Simulation summary

Q: What does HSE give for GdGaO3 in No. 12?
A: The unit cell volume (20 atoms) is 258.1 Å³.